Simulation summary

| Formula | Symmetry | System | Functional | Remark | Surface energy γ [J m-2] |
|---|---|---|---|---|---|
| W7Cr6 (10-11) surface | #166 | 12.4 Å film | BEEF-vdW | doubtful: it includes the strain energy of another functional's geometry | 3.43 |